Calculated properties

Crystal & Symmetry & Functional & Result \\
\hline
AcZnPO & P4/nmm & DFT-HSE06 & volume of the unit cell 155.8 Å³; number of formula units Z 2 \\
Cd$_{2}$Hg$_{2}$ZnS$_{5}$ (cadmium mercury zinc sulfide) & Imm2 & Stillinger-Weber (force field) & volume of the conventional unit cell 476.6 Å³; number of atoms in the cell 20 \\
Na$_{2}$AuBi intermetallic & Cmcm & WC & unit cell volume 418.6 Å³; number of atoms in the cell 16; volume per atom 26.16 Å³ \\
SnGeO3 & R32 & r2SCAN+rVV10 & volume of the unit cell (hexagonal axes) 368.7 Å³; number of formula units Z 6 \\
Ce$_{2}$Ru$_{2}$Zn intermetallic & Immm & MACE-MPA-0 (machine-learned potential) & unit cell volume 201.4 Å³; number of formula units Z 2; volume per atom 20.14 Å³ \\
Zr$_{2}$Bi intermetallic & I4/mmm & DFT-PBE & volume of the unit cell 288.6 Å³; number of atoms in the cell 12; volume per atom 24.05 Å³ \\
CdMg2ZnO4 & Amm2 & MACE-MPA-0 (machine-learned potential) & cell volume (16 atoms) 224.2 Å³ \\
KV$_{2}$Cl$_{6}$ (potassium vanadium chloride) & P-31m & DFT-r2SCAN & conventional cell volume 239.7 Å³; number of atoms in the cell 9 \\
AgCo2AsO4 & Pmn21 & PBE+U & cell volume (16 atoms) 230.7 Å³; volume per atom 14.42 Å³ \\
BaPdF$_{4}$ (barium palladium fluoride) & I4/mcm & r2SCAN+rVV10 & volume of the conventional unit cell 408.5 Å³; number of atoms in the cell 24 \\
Ca7Pt24GeO48 & Cmm2 & DFT-HSE06 & volume of the unit cell 1874 Å³; number of formula units Z 2; volume per atom 11.71 Å³ \\
monoclinic Sb₂SeSTe & Pm, #6 & r2SCAN+D4 & volume of the conventional unit cell (10 atoms) 281.0 Å³ \\
Ta$_{2}$Ti$_{3}$N$_{5}$ (tantalum titanium nitride) & P-6m2 & DFT-HSE06 & unit-cell volume (Z = 1) 100.9 Å³ \\
Zn$_{5}$O$_{4}$ (zinc oxide) & Cm & DFT-r2SCAN & unit-cell volume 1768 Å³; number of formula units Z 16 \\
Cd$_{3}$ZnSe$_{4}$ (cadmium zinc selenide) & I-42m & PET-OMat-S (machine-learned potential) & unit cell volume 451.2 Å³; number of atoms in the cell 16; volume per atom 28.20 Å³ \\
BaAg$_{2}$HfSeS$_{3}$ & P1 & AM05 & unit-cell volume (8 atoms) 201.8 Å³; volume per atom 25.23 Å³ \\